Calculated properties

Formula, Space group, Theory, Result
monoclinic Au1 Ba1 O2, "C2/m, No. 12", r²SCAN shifted to the HSE06 gap, refractive index at 589 nm (at 10° from c) 2.11; refractive index at 589 nm (along b) 2.43; refractive index at 589 nm (nearly perpendicular to the bc plane) 2.52
triclinic C24H30Cl2N6Pd, "P-1, No. 2", r²SCAN+rVV10 shifted to the HSE06 gap, refractive index at 589 nm (at 39° from a) 1.69; refractive index at 589 nm (at 22° from b) 1.75; refractive index at 589 nm (at 44° from c) 1.83
C11H10N2O5, P-1, r²SCAN+rVV10 shifted to the HSE06 gap, refractive index at 589 nm (at 28° from b) 1.58; refractive index at 589 nm (nearly perpendicular to the bc plane) 1.88; refractive index at 589 nm (at 25° from c) 1.91
hexagonal Fr3 I1 O1, "P63/mmc, No. 194", r²SCAN+rVV10 shifted to the HSE06 gap, refractive index at 589 nm (across c) 1.99; refractive index at 589 nm (along c) 2.02
AlC4N2H4Br3, C2/c, r²SCAN+rVV10 shifted to the HSE06 gap, refractive index at 589 nm (at 34° from c) 1.84; refractive index at 589 nm (along b) 1.87; refractive index at 589 nm (at 47° from a) 1.91
monoclinic Au1 Ba2 P3, "P21/c, No. 14", r²SCAN+rVV10 shifted to the HSE06 gap, refractive index at 589 nm (at 44° from a) 2.56; refractive index at 589 nm (at 42° from c) 3.92; refractive index at 589 nm (along b) 4.92
tetragonal Cd1 Cl4 Sr1, "I41/a, No. 88", r²SCAN+rVV10 shifted to the HSE06 gap, refractive index at 589 nm (across c) 1.80; refractive index at 589 nm (along c) 1.77
triclinic Br8 Cs1 Fe2 Na1, "P-1, No. 2", r²SCAN+U+rVV10 shifted to the HSE06 gap, refractive index at 589 nm (at 16° from a) 1.90; refractive index at 589 nm (nearly perpendicular to the ac plane) 1.92; refractive index at 589 nm (at 26° from c) 1.94
trigonal Br12 Mo2 W1, "P-31m, No. 162", r²SCAN+U+rVV10 shifted to the HSE06 gap, refractive index at 589 nm (across c) 2.38; refractive index at 589 nm (along c) 2.58
monoclinic Co3 Mg1 Na2 O8, "C2/m, No. 12", r²SCAN+U shifted to the HSE06 gap, refractive index at 589 nm (nearly perpendicular to the ab plane) 2.19; refractive index at 589 nm (at 3° from a) 2.68; refractive index at 589 nm (along b) 2.76
monoclinic Ce2 Mn1 O2 Te2, "C2/m, No. 12", r²SCAN shifted to the HSE06 gap, refractive index at 589 nm (at 18° from b) 2.86; refractive index at 589 nm (at 34° from a) 2.92; refractive index at 589 nm (at 5° from c) 3.09
TlTaSBr4, C2, r²SCAN+rVV10 shifted to the HSE06 gap, refractive index at 589 nm (perpendicular to the bc plane) 2.37; refractive index at 589 nm (along c) 2.48; refractive index at 589 nm (along b) 2.61
monoclinic Pu1 Rb3 Se6 Y2, "C2/m, No. 12", r²SCAN+rVV10 shifted to the HSE06 gap, refractive index at 589 nm (nearly perpendicular to the ab plane) 2.12; refractive index at 589 nm (at 4° from a) 2.26; refractive index at 589 nm (along b) 2.26
triclinic Mg1 Mn2 O12 Sb4, "P1, No. 1", r²SCAN+U shifted to the HSE06 gap, refractive index at 589 nm (at 47° from b) 1.98; refractive index at 589 nm (at 26° from c) 2.04; refractive index at 589 nm (at 50° from a) 2.07
monoclinic Ge1 K1 Sc1 Se3, "P21/m, No. 11", r²SCAN+rVV10 shifted to the HSE06 gap, refractive index at 589 nm (at 33° from a) 2.68; refractive index at 589 nm (at 53° from c) 3.01; refractive index at 589 nm (along b) 4.57
tetragonal Ag5 Cl8 Y1, "I-4, No. 82", r²SCAN shifted to the HSE06 gap, refractive index at 589 nm (across c) 2.04; refractive index at 589 nm (along c) 2.05
triclinic N2 O1 Zr2, "P1, No. 1", r²SCAN shifted to the HSE06 gap, refractive index at 589 nm (at 52° from a) 2.67; refractive index at 589 nm (at 36° from b) 2.69; refractive index at 589 nm (at 39° from c) 2.72
monoclinic ordered Hf0.5Zr0.5Se3, "Pm, No. 6", r²SCAN+rVV10 shifted to the HSE06 gap, refractive index at 589 nm (perpendicular to the ab plane) 3.12; refractive index at 589 nm (along b) 3.99; refractive index at 589 nm (along a) 4.10
monoclinic In1 Sb1 Se1, "Pm, No. 6", r²SCAN+rVV10 shifted to the HSE06 gap, refractive index at 589 nm (along a) 3.17; refractive index at 589 nm (along b) 3.53; refractive index at 589 nm (perpendicular to the ab plane) 3.57
orthorhombic As3 Ge3 K1, "Pnma, No. 62", r²SCAN+rVV10 shifted to the HSE06 gap, refractive index at 589 nm (along a) 3.93; refractive index at 589 nm (along b) 4.41; refractive index at 589 nm (along c) 3.66
tetragonal Pr2MoO6, "I41/acd, No. 142", r²SCAN shifted to the HSE06 gap, refractive index at 589 nm (across c) 2.12; refractive index at 589 nm (along c) 2.19
triclinic C28H28N4O2S2, "P-1, No. 2", r²SCAN+rVV10 shifted to the HSE06 gap, refractive index at 589 nm (at 25° from a) 1.58; refractive index at 589 nm (at 22° from c) 2.10; refractive index at 589 nm (at 41° from b) 2.14
monoclinic Br3 N1 Pr1 Tb1, "C2/m, No. 12", r²SCAN+rVV10 shifted to the HSE06 gap, refractive index at 589 nm (at 21° from a) 2.11; refractive index at 589 nm (along b) 2.16; refractive index at 589 nm (at 51° from c) 2.18
LaMoO4, P4/nbm, r²SCAN+U shifted to the HSE06 gap, refractive index at 589 nm (across c) 2.26; refractive index at 589 nm (along c) 2.34